First-principles data

## Sn2HgBi2 (P-1)
MACE-MPA-0 (machine-learned potential) results
remark: doubtful: it relaxed to a cell whose proportions differ from the given one's by over 8%
cell volume V (Z = 1): 151.5 Å³
volume per atom: 30.30 Å³

## orthorhombic In$_3$S$_4$ (#65)
r2SCAN meta-GGA results
volume of the unit cell: 318.5 Å³
number of formula units Z: 2

## orthorhombic SnSiO$_4$ (#20)
DFT (PBEsol) results
volume of the unit cell: 387.5 Å³
number of formula units Z: 4

## hexagonal perovskite MgCsCl$_3$
DFT-LDA results
cell volume V (Z = 2): 248.9 Å³

## monoclinic NiCoGeSi (#6)
r2SCAN meta-GGA results
cell volume (8 atoms): 98.96 Å³

## tetragonal Ir$_2$NaSi$_2$ (#139)
r2SCAN meta-GGA results
volume of the unit cell (10 atoms): 162.8 Å³

## rhombohedral YMg$_2$SbO$_6$ (#146)
HSE06 hybrid DFT results
conventional cell volume (hexagonal axes, 30 atoms): 349.1 Å³
volume per atom: 11.64 Å³

## orthorhombic CdTmCsTe$_3$ (#63)
r²SCAN+D4 results
volume of the unit cell (Z = 4): 887.3 Å³